Computed values

Calculations on Li4Sr3Sn2N6 in C2/m with PBEsol yield a volume of the conventional unit cell (Z = 2) of 429.3 Å³.

With PBEsol, we obtain for LaY<sub>2</sub>In in P4/mmm a conventional cell volume of 116.3 Å³ and a number of formula units Z of 1.

With HSE06, we obtain for Zn8(NH2)3(OH)2F11 in Pm a volume of the unit cell (32 atoms) of 366.1 Å³ and a volume per atom of 11.44 Å³.

With GFN1-xTB (tight binding), we obtain for Ge3C2 in Cm (remark: doubtful: it relaxed to a cell whose proportions differ from the given one's by over 8%) a unit cell volume (Z = 4) of 292.4 Å³.